DFT results

## AgTlS2 (I-42d)
PET-MAD-S 1.6 (machine-learned potential) results
conventional cell volume: 410.8 Å³
number of atoms in the cell: 16

## Cu2VSe2S2 (#35)
rev-vdW-DF2 results
conventional cell volume: 302.9 Å³
number of atoms in the cell: 14
volume per atom: 21.64 Å³

## rock-salt ZrN
r²SCANh results
conventional cell volume (8 atoms): 95.84 Å³
volume per atom: 11.98 Å³

## Cu2HgSnSeSTe2 (#1)
PET-OMAD-S (machine-learned potential) results
conventional cell volume: 206.1 Å³
number of atoms in the cell: 8

## Y2RhTl8 (P4/mmm)
r2SCAN results
conventional cell volume: 279.4 Å³
number of atoms in the cell: 11
volume per atom: 25.40 Å³

## Lu2AgC (#166)
r2SCAN results
conventional cell volume (hexagonal axes, Z = 3): 230.7 Å³

## RbReSiN4 (#173)
r2SCAN results
conventional cell volume: 244.3 Å³
number of atoms in the cell: 14

## β′-As2Te3
r²SCAN+D4 results
conventional cell volume: 1158 Å³
number of formula units Z: 8

## Hg2SSe (#122)
r²SCAN+rVV10 results
conventional cell volume: 435.9 Å³
number of formula units Z: 4
volume per atom: 27.24 Å³

## B1 TmSb
PBEsol results
conventional cell volume (8 atoms): 229.2 Å³
volume per atom: 28.65 Å³

## BaPb2S3 (P-3m1)
PBEsol results
conventional cell volume (Z = 1): 166.5 Å³

## wurtzite SnC
r2SCAN results
conventional cell volume: 64.30 Å³
number of formula units Z: 2

## In2AlP3 (C2/m)
r²SCAN+rVV10 results
conventional cell volume (12 atoms): 234.0 Å³

## NbWMo2S8 (Imm2)
PBE+D3(BJ) results
conventional cell volume (24 atoms): 422.4 Å³

## TaIrCo4 (#216)
r²SCAN+rVV10 results
conventional cell volume: 293.0 Å³
number of atoms in the cell: 24

## AuSn2 (#58)
AM05 results
conventional cell volume: 147.8 Å³
number of atoms in the cell: 6

## BiWO3 (#221)
PBEsol results
conventional cell volume: 63.60 Å³
number of formula units Z: 1

## TaMoTe4 (#187)
rev-vdW-DF2 results
conventional cell volume: 156.5 Å³
number of formula units Z: 1

## face-centered cubic Co
r2SCAN results
conventional cell volume (4 atoms): 43.32 Å³

## Li2TaNbO6 (#15)
LDA results
conventional cell volume: 456.2 Å³
number of formula units Z: 4

## Mg17Eu2Ru4 (#121)
PBE+U results
conventional cell volume (46 atoms): 1016 Å³
volume per atom: 22.08 Å³

## Tm4Mn4Sn7 (#139)
r2SCAN results
conventional cell volume (60 atoms): 1328 Å³

## Pd3Sn (#225)
OFR2 results
conventional cell volume: 253.3 Å³
number of formula units Z: 4

## SnGeO4 (#31)
PBE results
conventional cell volume: 133.9 Å³
number of formula units Z: 2